compound  space group  case  theory  result
Zr3O  R-3c  at 300 K  r2SCAN meta-GGA  cubic force at classical thermal amplitudes (% of harmonic) 13; 100 × τ_4ph⁻¹/τ_total⁻¹ for heat-carrying modes 4; coherence contribution to lattice thermal conductivity in percent 1
cubic ZnGa2O4(100) on a tetragonal BaTiO3(110) substrate, lattice match 3  -  -  r2SCAN+rVV10  shortest distance across the interface 1.94 Å; interfacial dipole energy 2.45 eV
HgBe3S2Te2  P3m1  -  DFT (PBEsol)  mean atomic volume 20.8 Å³ per atom
monoclinic Ba3CuU2S9  Cm  -  r2SCAN+rVV10  E(VB) − E(VB−1) in the spin channel of the valence-band maximum 0.06 eV; absolute energy difference between the majority- and minority-spin VBMs 0.03 eV
(001) tetragonal NiCd3 surface  P42/mnm  non-spin-polarized  r2SCAN meta-GGA  γ_surf 0.97 J/m²
I4/mmm ZrH2(101) on I-42d CuPN2(100), fit 2  -  -  r2SCAN+rVV10  shortest distance across the interface 1.65 Å
(100) orthorhombic Cu3GaTe4 surface  Pmn21  -  r2SCAN+rVV10  γ_surf 0.54 J/m²
trigonal BaTi(AsO4)2  P-3  -  r2SCAN shifted to the HSE06 gap  index of refraction at 589 nm for light polarized perpendicular to the c-axis 1.89; n_c(589 nm) 1.90